DFT results

According to PBE, K6NbPSe8 (R3) has a cell volume (hexagonal axes, Z = 3) of 1592 Å³.
At the vdW-DF3-opt1 level, LiAg2NbSe2S2 (P2) shows a volume of the conventional unit cell of 215.6 Å³, a number of atoms in the cell of 8 and a volume per atom of 26.95 Å³.
According to Stillinger-Weber (force field), CdHg3Te4 (P-43m) has a unit-cell volume of 270.1 Å³, a number of formula units Z of 1 and a volume per atom of 33.77 Å³.
At the r2SCAN level, TiCu4 (I4/m) shows a unit cell volume of 123.6 Å³ and a number of formula units Z of 2.
At the PBEsol level, trigonal Mg3As2 shows a unit-cell volume (Z = 1) of 105.1 Å³.
At the r2SCAN level, Zr (Cmcm) shows a cell volume (12 atoms) of 279.6 Å³.
At the rVV10 level, COS (R3m) shows a unit cell volume (hexagonal axes) of 181.8 Å³ and a number of atoms in the cell of 9.
At the r2SCAN+rVV10 level, Li5ReN4 (Pmmn) shows a conventional cell volume of 212.6 Å³ and a number of atoms in the cell of 20.
At the r2SCAN level, low-temperature LiGaSi2O6 clinopyroxene shows a unit-cell volume (Z = 4) of 403.2 Å³ and a volume per atom of 10.08 Å³.
According to r2SCAN, Hf2InTe4 (P2/m) has a unit cell volume of 237.1 Å³ and a number of formula units Z of 1.
According to r2SCAN, L10 PdAg (P4/mmm) has a conventional cell volume of 31.98 Å³ and a number of formula units Z of 1.
At the EAM (force field) level, Ta (Im-3m) shows a volume of the conventional unit cell of 36.07 Å³ and a number of atoms in the cell of 2.
At the LDA level, NaTaS2O (P4/mmm) shows a unit cell volume of 88.96 Å³ and a number of formula units Z of 1.
According to r2SCAN, ordered Mg0.5Hg0.5SnP2 (I-4) has a unit cell volume of 403.4 Å³ and a number of atoms in the cell of 16.
According to r2SCAN, ordered FeGa4Al0.5In0.5 (I4/m) has a volume of the unit cell of 401.5 Å³ and a number of atoms in the cell of 24.
At the PBEsol level, cubic ScN shows a unit cell volume (8 atoms) of 89.47 Å³.